When LaYSc2O6 in Pmc21 is calculated with GGA-PBE, the volume of the unit cell (20 atoms) is 260.2 Å³. We ran HSE on tetragonal LaFe2Ge2 in No. 139 and found that its volume of the unit cell is 170.1 Å³ and its number of formula units Z is 2. We ran RPBE on rhombohedral LiBaB9O15 in No. 167 and found that its volume of the unit cell (hexagonal axes, 156 atoms) is 1930 Å³ and its volume per atom is 12.37 Å³. When tetragonal LaTeO in No. 139 is calculated with r²SCAN, the volume of the unit cell is 306.6 Å³ and the number of formula units Z is 4. When tetragonal uranium tetraboride in No. 127 is calculated with r²SCAN, the volume of the unit cell (20 atoms) is 202.0 Å³. When tetragonal BaSr2Ru3O9 in No. 123 is calculated with MACE-MPA-0 (machine-learned potential), the volume of the unit cell (Z = 1) is 193.2 Å³ and the volume per atom is 12.88 Å³. When tetragonal Sc4Pd5In in No. 123 is calculated with r2SCAN+SOC, the volume of the unit cell (10 atoms) is 178.0 Å³. We ran r²SCAN on tetragonal Nb5VBi in No. 129 and found that its volume of the unit cell is 271.5 Å³ and its number of formula units Z is 2. When monoclinic Ni6Pt in No. 12 is calculated with r²SCAN, the volume of the unit cell is 159.2 Å³ and the number of atoms in the cell is 14. We ran r²SCAN on orthorhombic MgReB in No. 70 and found that its volume of the unit cell (48 atoms) is 651.8 Å³ and its volume per atom is 13.58 Å³. When monoclinic CdSbO2F in No. 14 is calculated with r2SCAN+rVV10, the volume of the unit cell (20 atoms) is 351.0 Å³ and the volume per atom is 17.55 Å³. We ran r²SCAN on CaRu2Si2 in I4/mmm and found that its volume of the unit cell (Z = 2) is 168.6 Å³. When tetragonal NdNiRuSb2 in No. 129 is calculated with r²SCAN, the volume of the unit cell (10 atoms) is 203.1 Å³. We ran vdW-DF3-opt2 on rhombohedral Mg4RhPd2Ag in No. 166 and found that its volume of the unit cell (hexagonal axes) is 383.1 Å³ and its number of atoms in the cell is 24. When orthorhombic La3NbO7 in No. 63 is calculated with SevenNet-0+D3(BJ) (machine-learned potential), the volume of the unit cell (Z = 4) is 655.5 Å³ and the volume per atom is 14.90 Å³. We ran r²SCAN on cubic NbFe2 in No. 227 and found that its volume of the unit cell is 327.8 Å³, its number of atoms in the cell is 24 and its volume per atom is 13.66 Å³. When monoclinic ZrWS4 in No. 7 is calculated with GGA-PBE, the volume of the unit cell is 233.1 Å³, the number of formula units Z is 2 and the volume per atom is 19.43 Å³. We ran MACE-MPA-0 (machine-learned potential) on KBiSn2O6 in P4/mmm and found that its volume of the unit cell (10 atoms) is 137.2 Å³. When In2GaP2Sb in P3m1 is calculated with PET-OMAD-S (machine-learned potential), the volume of the unit cell (6 atoms) is 158.2 Å³ and the volume per atom is 26.37 Å³. When tetragonal LiAl2 in No. 139 is calculated with r²SCAN, the volume of the unit cell is 99.12 Å³, the number of atoms in the cell is 6 and the volume per atom is 16.52 Å³. When monoclinic Li2CdSnS3Se in No. 8 is calculated with r²SCAN, the volume of the unit cell (Z = 2) is 375.9 Å³. When hexagonal Rh2Sb in No. 194 is calculated with r²SCAN, the volume of the unit cell (Z = 2) is 107.1 Å³. We ran r²SCAN on monoclinic Li2GeWO6 in No. 5 and found that its volume of the unit cell (20 atoms) is 214.8 Å³ and its volume per atom is 10.74 Å³. We ran PET-OMat-S (machine-learned potential) on Zr2Fe in I4/mcm and found that its volume of the unit cell (12 atoms) is 224.8 Å³. When rhombohedral CoNbI6 in No. 146 is calculated with r2SCAN+U+rVV10, the volume of the unit cell (hexagonal axes, Z = 3) is 851.5 Å³. When orthorhombic Ba2Y2Te3SeH2 in No. 69 is calculated with HSE, the volume of the unit cell (40 atoms) is 1197 Å³. We ran r²SCAN on rhombohedral Zr2Nb7Cu in No. 166 and found that its volume of the unit cell (hexagonal axes) is 549.0 Å³ and its number of formula units Z is 3. When TlNi2GeO3(AsO4) in P-3 is calculated with r2SCAN+U+rVV10, the volume of the unit cell is 306.5 Å³ and the number of formula units Z is 2. We ran r²SCAN on orthorhombic Y3InO6 in No. 36 and found that its volume of the unit cell is 550.4 Å³ and its number of atoms in the cell is 40. We ran rev-vdW-DF2 on orthorhombic OsOCl2 in No. 71 and found that its volume of the unit cell (8 atoms) is 148.0 Å³ and its volume per atom is 18.51 Å³. We ran r²SCAN on tetragonal Sc6Ag4AlIn in No. 139 and found that its volume of the unit cell is 486.8 Å³, its number of atoms in the cell is 24 and its volume per atom is 20.28 Å³. We ran rev-vdW-DF2 on monoclinic HfZrSn2S8 in No. 6 and found that its volume of the unit cell (12 atoms) is 273.5 Å³.